HSE06 hybrid DFT gives rhombohedral MgSc₂HfO₆ [#148] a lowest q = 0 optical phonon frequency ν_opt (minus sign if imaginary) of 135.1 cm^-1.
r2SCAN meta-GGA predicts that trigonal GaAlNP [#156] has a lowest q = 0 optical phonon frequency ν_opt (minus sign if imaginary) of 73.66 cm^-1.
DFT (PBEsol) predicts that tetragonal Ag₅InGe [#123] has a lowest q = 0 optical phonon frequency ν_opt (minus sign if imaginary) of 63.09 cm^-1, a phonon resistivity ρ_ph perpendicular to c at T = 300 K of 7.962 micro-ohm cm, a phonon contribution to the c-axis resistivity at 300 K of 10.71 micro-ohm cm, an electron-phonon coupling strength λ of 0.380 and an electron mean free path at 300 K of 11.99 nm.
DFT (PBEsol) gives tetragonal Al₂AsSb [#115] a lowest q = 0 optical phonon frequency ν_opt (minus sign if imaginary) of 73.25 cm^-1.